- weissbergite (TlSbS2) (P-1): DFT-PBEsol volume of the unit cell (16 atoms) 412.0 Å³, volume per atom 25.75 Å³
- orthorhombic PtCo (No. 62): DFT-HSE06 conventional cell volume 113.4 Å³, number of atoms in the cell 8, volume per atom 14.17 Å³
- Mg2RuInGa2 (C2/m): r²SCAN+rVV10 cell volume 213.3 Å³, number of atoms in the cell 12
- cubic Be2C (No. 225): DFT-PBEsol volume of the unit cell 80.40 Å³, number of formula units Z 4
- half-Heusler InLiGe: DFT-PBEsol unit cell volume (Z = 4) 248.8 Å³
- trigonal Pt3TeSe5 (No. 156): BEEF-vdW volume of the unit cell 212.3 Å³, number of atoms in the cell 9
- monoclinic Mg5Li7 (No. 12): r²SCAN+rVV10 conventional cell volume 490.6 Å³, number of formula units Z 2
- Ga3PAs2 (P3m1): PET-OMAD-S (machine-learned potential) unit cell volume (Z = 1) 130.8 Å³